r2SCAN+rVV10 predicts that Cs2Pa2Se5 [Cmce] has a computed energy band gap of 0.31 eV.
r2SCAN+U gives cubic Ba2MnHfO6 [#225] an rms atomic displacement of barium per Cartesian direction at 298 K of 0.067 angstrom, an rms atomic displacement of manganese per Cartesian direction at 298 K of 0.050 angstrom, an rms atomic displacement of hafnium per Cartesian direction at 298 K of 0.052 angstrom and an rms atomic displacement of oxygen per Cartesian direction at 298 K of 0.073 angstrom.
DFT (r2SCAN) predicts that tetragonal MnTaMoIr [#131] (remark: doubtful) has a magnetic moment per atom of 0.80 μ_B/atom.
DFT (r2SCAN) predicts that trigonal CaEuCd2Pb2 [#156] has a ΔEf of -0.54 eV per atom.
r2SCAN+rVV10 predicts that CaZn2Al2 [I4/mmm] has a density ρ of 3.97 g/cm³, an E_hull (compound itself excluded from the hull) of -34 meV atom⁻¹, a cohesive energy of 2.94 eV per atom and a N(EF) of 0.34 per eV per atom.
r2SCAN+rVV10 gives RbAgPbCl4 [P21/m] a principal EFG component Vzz at the Pb site of 10.0 ×10²¹ V/m² and a Pb quadrupolar asymmetry parameter ηQ of 0.07.
G0W0@r2SCAN (with r2SCAN's spin-orbit coupling added) predicts that trigonal CdTc2O8 [#164] has a computed minimum direct band gap (G0W0+SOC) of 6.12 eV and a computed G₀W₀+SOC gap difference Eg(direct) − Eg(fundamental) of 0.07 eV.
DFT (r2SCAN) gives tetragonal HfPd6Sn [#123] an average Hf Bader charge of 1.86 e, an average Pd Bader charge of -0.45 e and an average Sn Bader charge of 0.82 e.
DFT (r2SCAN) gives alumotantite (AlTaO4) an average Al Bader charge of 2.60 e, an average Ta Bader charge of 3.08 e and an average O Bader charge of -1.42 e.
r2SCAN+rVV10 predicts that monoclinic AgCuIn2Te2Se2 [#5] has a first-neighbor distance r(Cu–Se) of 2.43 angstrom, a first-neighbor distance r(Cu–Te) of 2.57 angstrom, a first-neighbor distance r(In–Se) of 2.63 angstrom and a first-neighbor distance r(Ag–Se) of 2.64 angstrom.
r2SCAN+rVV10 predicts that tetragonal Sc2Al5Si(113) surface [#123] has a work function of 4.13 eV.
r2SCAN + SOC predicts that electron carriers in 6H-SiC [#186] has a Seebeck coefficient at 900 K and a carrier concentration of 1e+18 cm⁻³ of -680 uV/K, a Seebeck coefficient at 900 K and a carrier concentration of 1e+19 cm⁻³ of -482 uV/K, a Seebeck coefficient at 900 K and a carrier concentration of 1e+20 cm⁻³ of -285 uV/K and a Seebeck coefficient at 900 K and a carrier concentration of 1e+21 cm⁻³ of -107 uV/K.
r2SCAN+rVV10 gives monoclinic Tl3Tm2YS6 [#12] (remark: 4f levels left out) an energy above the convex hull of 1 meV atom⁻¹, a density ρ of 6.77 g/cm³ and an E_form (SOC) of -1.706 eV per atom.
hybrid DFT (HSE06) predicts that cubic Dy2CdS4(100) surface [#227] (terminated by a half layer of Cd over Dy2S4, from the bulk band edges) (remark: 4f levels left out) has a surface ionization energy of 6.41 eV.
r2SCAN+rVV10 predicts that C10H8N2S [P-1] has an effective mass of holes at 19° to the b-axis of 2.2 m_e, an effective mass of holes at 28° to the a-axis of 4.5 m_e and a mh* (6° from c*) of 23 m_e.
r2SCAN+rVV10 predicts that cubic HfW2(100) covered by tetragonal MoSi2(110), coincidence cell 2 has a separation work of 4.32 J/m², a shortest interatomic distance across the interface of 2.54 angstrom and a contact potential difference of 0.234 eV.
DFT-LDA predicts that the (100) surface of LaCuNiGe2 [P4/nmm] (6.3 Å film) has a near-Fermi-level density of states (DOS, window half-width ≈ 0.2 eV) of 0.804 states/eV per atom.
DFT (r2SCAN) predicts that orthorhombic Y3HfN4 [#65] has an average phonon frequency of the Y atoms of 199 cm^-1, an average phonon frequency of the Hf atoms of 130 cm^-1 and an average phonon frequency of the N atoms of 439 cm^-1.
r2SCAN+rVV10 predicts that P-43m Cu3VSe4(100) on P4mm BaTiO3(100) has a shortest interatomic distance across the interface of 1.82 angstrom and an interfacial dipole energy of 1.29 eV.
DFT (r2SCAN) predicts that CuSeS [Pmn21] has a reflectivity for light of wavelength 450 nm of 30 %, a reflectivity for light of wavelength 550 nm of 20 %, a reflectivity for light of wavelength 633 nm of 21 % and a reflectivity for light of wavelength 650 nm of 24 %.
DFT (PBEsol) gives the neutral arsenic vacancy (V(As)) (site 2 of 6) in trigonal ordered GaP0.25As0.75 [#156] (calculated in a cell of 48 atoms) (remark: doubtful) a total magnetization of the cell of 0.249 μ_B and a maximum local spin moment of 0.023 μ_B.
DFT (PBEsol) predicts that tetragonal HfZrAg(110) surface [#107] (film thickness 11.3 Å) has a work function of 3.81 eV.
DFT (r2SCAN) gives BaPdAl [Pbcm] a bare Drude plasma energy of 2.82 eV, a minimum principal-axis bare plasma energy ħω_p,min of 1.64 eV, an energy of the lowest plasmon mode of 8.79 eV, a Q_LSP (−ε′/ε″) at 633 nm of 0.24, a solar absorptance at zero transmittance of 44 % and a daylight transmission at 10 nm thickness of 29 %.
DFT (r2SCAN) predicts that orthorhombic La6Pd2Sn [#71] has an average volume per atom of 31.5 Å³/atom.